DFT results

Compound & Symmetry & Theory & Result \\
\hline
YMg$_2$Si$_2$ & #139 & PET-MAD-S 1.6 (machine-learned potential) & volume of the unit cell (10 atoms) 201.5 Å³ \\
Bi$_2$RuHf$_2$ & #139 & r2SCAN meta-GGA & volume of the unit cell 245.2 Å³; number of atoms in the cell 10; volume per atom 24.52 Å³ \\
Ag2GaAlTe4 & I-4 & PET-MAD-S 1.6 (machine-learned potential) & volume of the unit cell 491.7 Å³; number of atoms in the cell 16 \\
WAu & Pm-3m & SevenNet-l3i5 (machine-learned potential) & volume of the unit cell (Z = 1) 34.04 Å³ \\
BiCaS$_2$Cl & #12 & r²SCAN+rVV10 & volume of the unit cell (20 atoms) 520.8 Å³ \\
Sr2LuMn3O7 & Pmmm & PBE+U & volume of the unit cell (Z = 1) 176.9 Å³ \\
PuAg$_2$Cl$_6$ & #12 & PET-OMat-S (machine-learned potential) & volume of the unit cell 539.2 Å³; number of atoms in the cell 18 \\
SSi$_3$O$_8$ & #5 & DFT (PBEsol) & volume of the unit cell 329.6 Å³; number of atoms in the cell 24; volume per atom 13.73 Å³ \\
NbO$_2$ & #225 & DFT (PBEsol) & volume of the unit cell (12 atoms) 120.8 Å³; volume per atom 10.07 Å³ \\
NiCoSi$_4$ & #123 & LAK & volume of the unit cell (Z = 1) 77.16 Å³; volume per atom 12.86 Å³ \\
Al$_2$SiO$_5$ & #15 & r2SCAN meta-GGA & volume of the unit cell 269.5 Å³; number of formula units Z 4; volume per atom 8.422 Å³ \\
Al$_2$GaNa$_4$Si$_3$O$_{12}$Br & #9 & r2SCAN meta-GGA & volume of the unit cell 1433 Å³; number of atoms in the cell 92 \\
Ag$_7$PtPd & #174 & r2SCAN meta-GGA & volume of the unit cell 152.4 Å³; number of atoms in the cell 9; volume per atom 16.94 Å³ \\
rock-salt YN & Fm-3m & LAK & volume of the unit cell 120.4 Å³; number of atoms in the cell 8; volume per atom 15.05 Å³ \\
GaBaSbO & #26 & r2SCAN meta-GGA & volume of the unit cell (16 atoms) 418.1 Å³ \\
SnSrS$_2$ & #6 & DFT-LDA & volume of the unit cell (4 atoms) 99.42 Å³; volume per atom 24.86 Å³ \\
half-Heusler TiNiSn & F-43m & r2SCAN meta-GGA & volume of the unit cell 206.0 Å³; number of formula units Z 4 \\
Mo$_3$TaS$_8$ & #187 & PBE+D3(BJ) & volume of the unit cell 212.0 Å³; number of formula units Z 1; volume per atom 17.67 Å³ \\
BaN$_3$Cl & #11 & r2SCAN meta-GGA & volume of the unit cell 194.4 Å³; number of formula units Z 2 \\
Ru$_3$Fe$_5$O$_{15}$ & #182 & r²SCAN+U & volume of the unit cell (Z = 2) 468.3 Å³ \\
calcite-type FeBO$_3$ & - & BEEF-vdW & volume of the unit cell (hexagonal axes, 30 atoms) 279.3 Å³ \\
Rh$_2$MnYLa & #47 & DFT (PBEsol) & volume of the unit cell (Z = 2) 202.0 Å³ \\
Pb$_4$B$_2$O$_{10}$S & #14 & HSE06+D3 & volume of the unit cell (68 atoms) 979.2 Å³; volume per atom 14.40 Å³ \\
PdGeAs$_2$ & #19 & r²SCAN+rVV10 & volume of the unit cell 599.7 Å³; number of formula units Z 8 \\
ZnMg$_2$Ca & #63 & r2SCAN meta-GGA & volume of the unit cell 390.7 Å³; number of formula units Z 4; volume per atom 24.42 Å³ \\
InAuO$_2$ & #166 & r2SCAN meta-GGA & volume of the unit cell (hexagonal axes, Z = 3) 177.9 Å³ \\
Nb$_2$HfN & #129 & DFT (PBEsol) & volume of the unit cell (Z = 2) 118.0 Å³; volume per atom 14.75 Å³ \\
lautite (CuAsS) & Pnma & DFT (PBE) & volume of the unit cell 238.8 Å³; number of atoms in the cell 12; volume per atom 19.90 Å³ \\
Sb2PAs & P213 & PET-OMAD-S (machine-learned potential) & volume of the unit cell 435.9 Å³; number of formula units Z 4 \\
MgZrIrGa & F-43m & DFT (PBEsol) & volume of the unit cell (16 atoms) 258.8 Å³; volume per atom 16.17 Å³ \\
Ni3PtN & Pm-3m & r2SCAN meta-GGA & volume of the unit cell 53.34 Å³; number of formula units Z 1; volume per atom 10.67 Å³ \\
La3Rh4Zn4 & Immm & r2SCAN meta-GGA & volume of the unit cell 429.2 Å³; number of atoms in the cell 22; volume per atom 19.51 Å³ \\